Calculated properties

formula & symmetry & functional & remark & E$_f$ [eV atom⁻¹] & observed \\
\hline
C$_2$HfSi & P-4m2, no. 115 & rSCAN & - & -0.1 & - \\
NaSbSe$_2$ & C2/c, no. 15 & r²SCAN+rVV10 & - & -0.8 & - \\
CaMgO$_4$Zr & Pmc2$_1$, no. 26 & r2SCAN & - & -3.3 & - \\
Al$_4$BPt$_{15}$ & P4mm, no. 99 & r2SCAN & - & -0.6 & - \\
BiPb$_3$ScTh$_3$ & Pm-3m, no. 221 & r2SCAN & - & -0.5 & - \\
NiCr2O7 & C2 & r²SCAN+U & - & -1.5 & - \\
Mg3CdO4 & Pm-3m & r2SCAN & doubtful: it includes the strain energy of another functional's geometry & -2.4 & - \\
O$_{12}$S$_3$Y$_2$ & C222, no. 21 & r2SCAN & - & -2.3 & O12S3Y2 (phase not stated): formation enthalpy -3952 kJ/mol (298 K) \\
LaCu2 & P6/mmm & r2SCAN & - & -0.2 & - \\
CsCl-type HgLu & - & PBEsol & - & -0.5 & - \\
CHfN$_2$Ta$_2$ & P3m1, no. 156 & PBE & - & -1.0 & - \\
Cl$_6$CoCsW & P-6m2, no. 187 & r²SCAN+U+rVV10 & - & -1.3 & - \\
Al$_4$La & I4/mmm, no. 139 & r2SCAN & - & -0.4 & Al4La (β'): formation enthalpy -176 kJ/mol, or -0.365 eV/atom \\
Al$_4$C$_4$LuY & P4/m, no. 83 & PET-MAD-S 1.6 (machine-learned potential) & - & 0.1 & - \\
Li2ZrRh4Bi & R-3m & LDA & - & -0.5 & - \\
Ir$_3$NaO$_4$ & Pm-3n, no. 223 & PBE & - & -0.6 & - \\
F$_4$MnNa & P2$_1$/c, no. 14 & r2SCAN & - & -3.0 & - \\
SiGa & F-43m & r2SCAN & doubtful: it includes the strain energy of another functional's geometry & 0.4 & - \\
Sr2PtIrO5 & P4/mmm & r2SCAN & - & -1.7 & - \\
GeIr$_2$Si & P2$_1$/m, no. 11 & r2SCAN & - & -0.5 & - \\
Mg$_2$RhSn & F-43m, no. 216 & PBEsol & - & -0.3 & - \\
NiPbSc & Pnma, no. 62 & r2SCAN & - & -0.4 & - \\
GeHfO$_8$SiZr & I-4, no. 82 & PBE & - & -2.8 & - \\
LiY4Sn4 & P21/c & PBE & - & -0.7 & - \\